| Crystal | Space group | Functional | Distance from antimony to the closest atom in its first coordination shell [Å] | First-shell Sb bond distance (max.) [Å] |
|---|---|---|---|---|
| Ga6AlInAs7Sb | Cm | DFT (r2SCAN) | 2.592 | 2.738 |